Within the Wannier-Mott model (on r2SCAN's masses and permittivity), Ba3SiI2 (Fddd, orthorhombic) (remark: by the Wannier-Mott model) is found to have a calculated electron–hole binding energy counted in the optical gap E_opt of 0.08 eV.